First-principles data

A (001)-oriented surface of Ba2SnTe3 (#15) (4.5 Å film) was studied in DFT-r2SCAN, where its valence band maximum below the vacuum level equals 4.0 eV.
Ta3Nb2B6 (#65) was studied in DFT-r2SCAN, where its atomic volume equals 11 A^3/atom.
Within PET-OMAD-S (machine-learned potential), Al2InP3 (P6322) (-3.6% biaxial strain in the (10-10) plane, other dimensions held) is found to have a lowest optical phonon frequency at Γ (imaginary shown as negative) of 75.61 cm^-1.
Electrons in CdZnSe2 (P-4m2) was studied in r2SCAN + spin-orbit coupling, where its maximum power factor divided by relaxation time at 300 K equals 1.3 ×10¹⁰ W/(m K² s), its maximum power factor divided by relaxation time at 600 K equals 3.6 ×10¹⁰ W/(m K² s) and its maximum power factor divided by relaxation time at 900 K equals 6.5 ×10¹⁰ W/(m K² s).
Hf2Ti2CN3 (Cmmm) was studied in DFT-PBEsol (remark: without LO-TO splitting), where its top zone-centre optical mode equals 735 cm^-1.
YbAl2Si2O8 (#165) was studied in DFT-r2SCAN, where its average partial charge on ytterbium by Bader partitioning equals 1.70 e, its average partial charge on aluminum by Bader partitioning equals 2.58 e, its average partial charge on silicon by Bader partitioning equals 3.33 e and its average partial charge on oxygen by Bader partitioning equals -1.69 e.
Zr2Au (#139) was studied in DFT-r2SCAN, where its B0 equals 128 GPa.
K4Pa3Si4O17 (#12) was studied in DFT-r2SCAN, where its atomic volume equals 17 A^3/atom.
the Ca0.8Hf0.2O1.2/SiGe3 interface was studied in r2SCAN with hybrid band edges (remark: a learned potential made the glass; this method failed its lab check), where its conduction band offset ΔEc (positive if lower in SiGe3) equals 2.04 eV and its valence band offset ΔEv (positive if lower in Ca0.8Hf0.2O1.2) equals 2.367 eV.
Within DFT-HSE06, Ga2NAs (#115) (+3% shear strain between [110] and [001]) is found to have a calculated energy band gap of 0.6 eV.
Within DFT-r2SCAN, Pt11Ga5 (#10) is found to have a worst-axis resistivity scaling figure of merit ρ0 × λ of 44.9 ×10⁻¹⁶ Ω m².
P on O's site in amorphous SnO2 (mean over sites, Fermi level at the valence band's top, against black P and O2 molecules) was studied in DFT-r2SCAN (remark: the same calculation in HSE06 failed its lab check; a learned potential made the glass), where its defect formation energy (q = +1) equals 2.11 eV and its defect formation energy (q = -1) equals 6.81 eV.
a Nb(100)/SrS(100) stack was studied in r2SCAN+rVV10 (remark: this method failed a lab check: work of separation), where its work of separation W_sep equals 1.13 J/m^2.
MgS (P63mc) (at 300 K) was studied in DFT-r2SCAN, where its frequency below which phonons contribute 50% of κL in 100 nm grains equals 118 cm^-1 and its frequency below which phonons contribute 90% of κL in 100 nm grains equals 222 cm^-1.
Sc5MgRu4 (P4/mmm) was studied in DFT-r2SCAN, where its Sc 3d PDOS per atom integrated over occupied states equals 1.8, its occupied Sc 3d band centre relative to EF equals -1.78 eV, its Ru 4d PDOS per atom integrated over occupied states equals 7.6 and its occupied Ru 4d band centre relative to EF equals -1.79 eV.
HgPSeS2 (#2) was studied in r2SCAN+rVV10, where its VB1–VB2 splitting equals 0.29 eV.